tetragonal Pd$_8$In$_2$As in P4/mmm was studied in DFT (r2SCAN), where its E$_f$ equals -0.51 eV/atom.
tetragonal Mg$_2$MoO$_4$ in P4$_1$22 was studied in r2SCAN+U, where its atomic volume equals 11.3 Å3/atom.